{"formula": "Cu2MgSiSe3S", "sg": "Cm, No. 8", "xc": "HSE06 hybrid DFT", "total magnetic moment [μB/formula unit]": 0.00}
{"formula": "NaPd3", "sg": "R-3m, No. 166", "xc": "r2SCAN meta-GGA", "magnetic moment [μB/formula unit]": 0.00}
{"formula": "Ni5O8", "sg": "P3121, No. 152", "xc": "r²SCAN+U", "net magnetic moment [μB per formula unit]": 0.00}
{"formula": "antifluorite dilithium selenide", "xc": "r²SCANh", "total moment μ_tot [μB per formula unit]": 0.00}
{"formula": "caesium tungstate (Cs2WO4)", "sg": "Pnma, No. 62", "xc": "HSE06 hybrid DFT", "total magnetic moment per formula unit [μB]": 0.00}
{"formula": "AgCrTaS4", "sg": "Imma", "xc": "r2SCAN meta-GGA", "net magnetic moment [μB/formula unit]": 3.47}
{"formula": "Mn2Pb", "sg": "P-62m, No. 189", "xc": "r2SCAN meta-GGA", "remark": "another spin order may be lower", "magnetic moment [μB/formula unit]": 7.29}
{"formula": "MnCdZn2", "sg": "I4/mmm", "xc": "r2SCAN meta-GGA", "net moment m per formula unit [μ_B]": 0.00}
{"formula": "LaAgSiS4", "sg": "Ama2, No. 40", "xc": "r²SCAN+rVV10", "magnetic moment [μB per formula unit]": 0.00}
{"formula": "Sc2MnNiAu8", "sg": "I4/mmm, No. 139", "xc": "LDA (VWN)", "remark": "another spin order may be lower", "total magnetic moment [μB/formula unit]": 3.74}
{"formula": "CsLuW2O8", "sg": "P-3m1", "xc": "r2SCAN meta-GGA", "magnetic moment [μB/formula unit]": 0.00}
{"formula": "MgNbCo2", "sg": "Fm-3m, No. 225", "xc": "r2SCAN meta-GGA", "remark": "other calculations of this phase find no net moment", "magnetic moment [μB per formula unit]": 1.03}
{"formula": "LiH6AsO6", "sg": "Pc, No. 7", "xc": "r²SCAN+rVV10", "net moment [μB/formula unit]": 0.00}
{"formula": "osmium(VI) oxide (OsO3)", "sg": "Pmmm, No. 47", "xc": "r2SCAN meta-GGA", "magnetic moment [μB per formula unit]": 0.00}
{"formula": "Sc2Si", "sg": "Pmma, No. 51", "xc": "r2SCAN meta-GGA", "remark": "the magnetic order is undecided", "magnetic moment per formula unit [μB]": 0.11}
{"formula": "Rb3PaU3Se8", "sg": "R-3m, No. 166", "xc": "r²SCAN+rVV10", "net moment [μB/formula unit]": 10.00}